First-principles data

Within r2SCAN with spin–orbit coupling, electron carriers in B6 O18 Pb8 Zn1 (R-3, rhombohedral) is found to have a highest power factor over relaxation time (300 K) of 12 ×10¹⁰ W/(m K² s), a highest power factor over relaxation time (600 K) of 14 ×10¹⁰ W/(m K² s) and a highest power factor over relaxation time (900 K) of 14 ×10¹⁰ W/(m K² s).

Ag2CuTaTe4 (P-42m) (temperature: 300, mass of: Ag, mass: 300.0) was studied in Boltzmann equation in r2SCAN+rVV10, with Ag's mass set to 300, where its mean lattice thermal conductivity at 300 K by the Boltzmann equation in r2SCAN, with one element's mass changed equals 2.31 W/(m K), its lattice thermal conductivity in its best direction at 300 K by the Boltzmann equation in r2SCAN, with one element's mass changed equals 2.47 W/(m K), its lattice thermal conductivity in its worst direction at 300 K by the Boltzmann equation in r2SCAN, with one element's mass changed equals 2.23 W/(m K), its ratio of the best direction's lattice thermal conductivity to the worst's at 300 K by the Boltzmann equation in r2SCAN, with one element's mass changed equals 1.11, its mean lattice thermal conductivity with one isotope of each element at 300 K by the Boltzmann equation in r2SCAN, with one element's mass changed equals 2.32 W/(m K) and its mean width of the phonons, as a share of their frequency, at 300 K by the Boltzmann equation in r2SCAN, with one element's mass changed equals 2.09 %.

Al2 Au4 Y1 Zn1 (R-3m, rhombohedral) was studied in DFT-r2SCAN, where its states at the Fermi level equals 0.34 per eV per atom.

Within DFT-HSE06, a random mixed crystal of Al₀.₀₇₇B₀.₉₂₃As (F-43m, cubic) is found to have a calculated band gap of 1.77 eV.

C3 Ta2 Y2 (C2/m, monoclinic) was studied in DFT-r2SCAN, where its energy of formation equals -0.59 eV per atom.

Ge1 O4 Si1 (C2/c, monoclinic) was studied in HSE06+BSE, where its binding energy of the lowest direct exciton equals 1.054 eV and its refractive index at 589 nm with excitons equals 1.709.

Cl1 Cu1 La1 Nb2 O7 (Pbam, orthorhombic) was studied in DFT-r2SCAN, where its calculated band gap equals 1.08 eV.

The (211) surface of FeB-type MnB (Pnma) was studied in DFT-r2SCAN, where its work function equals 4.54 eV.

Within PET-OMat-S (machine-learned potential), Ge3 Hf2 Si1 Ti6 (C2, monoclinic) is found to have a shear modulus (Hill average) of 86.69 GPa, a Young's modulus (Hill average) of 212.7 GPa, a Poisson's ratio (Hill average) of 0.227, a longitudinal speed of sound in a polycrystal of 5.823 km/s, a transverse speed of sound in a polycrystal of 3.462 km/s and an elastic Debye temperature of 443.6 K.

Au1 Sr2 (Pnnm, orthorhombic) was studied in DFT-r2SCAN, where its elastic constant (C44) equals 11.9 GPa, its elastic constant (C55) equals 8.9 GPa and its elastic constant (C66) equals 17.5 GPa.

Ce1 Cl6 Cs1 In2 (R3, rhombohedral) was studied in r2SCAN+U, where its mean Bader basin volume (Cs) equals 39.1 Å³, its mean Bader basin volume (Ce) equals 20.7 Å³, its mean Bader basin volume (In) equals 33.6 Å³ and its mean Bader basin volume (Cl) equals 36.6 Å³.

As1 Cu2 F6 (C2/c, monoclinic) was studied in r2SCAN+U+rVV10, where its magnetisation equals 0.098 T and its spin polarisation at Fermi level equals -100 %.

Within vdW-DF-cx, Hf2 Ni1 Rh1 (P4/mmm, tetragonal) is found to have a volume of 16.3 Å³ per atom.

Al1 Mg1 Ni2 Y8 (Imm2, orthorhombic) was studied in DFT-r2SCAN, where its states at the Fermi level equals 0.91 per eV per atom.

Within r2SCAN+U+rVV10, CsAg2MoCl8 (P-1) is found to have a magnetisation of 0.037 T and a spin polarisation at Fermi level of 89 %.

Within r2SCAN+rVV10, Sr3AuI3 (P21/m) is found to have a nearest neighbours (Sr–Au) of 3.09 Å and a nearest neighbours (Sr–I) of 3.26 Å.